Calculated properties

Formula & Symmetry & Method & Result \\
\hline
W$_{2}$O$_{5}$ & P2/m, No. 10 & r2SCAN+U & crystal density 7.89 g/cm^3; energy above the convex hull of competing phases 46 meV atom⁻¹; electronic density of states at the Fermi level N(E$_{F}$) 0.13 per eV per atom \\
TiF$_{3}$ & Cmmm, No. 65 & r2SCAN+U shifted to the HSE06 gap & long-wavelength index of refraction 1.49; clamped-ion dielectric permittivity ε(∞) 2.22; RI at 589 nm 1.51; long-wavelength Δn 0.007; birefringence at 589 nm 0.011; energy at which direct absorption first reaches 1 per micrometre 3.02 eV \\
NiZnCaF$_{6}$ & P4$_{2}$nm, No. 102 & r2SCAN+U & elastic modulus c$_{11}$ 117 GPa; elastic modulus c$_{12}$ 93.9 GPa; elastic modulus c$_{13}$ 77.0 GPa; elastic modulus c$_{33}$ 179 GPa; elastic modulus c$_{44}$ 28.0 GPa; elastic modulus c$_{66}$ 83.1 GPa \\
Rh$_{5}$CrMg$_{2}$B$_{2}$ & P4/mbm, No. 127 & r²SCAN & electronic density of states at the Fermi level N(E$_{F}$) 0.27 per eV per atom \\